First-principles data

Compound & Symmetry & Method & Unit cell volume (hexagonal axes) [Å³] & Number of formula units Z & Volume per atom [Å³] \\
\hline
Hg₃In₂Se₆ & No. 146 & r2SCAN+rVV10 & 951.7 & 3 & 28.84 \\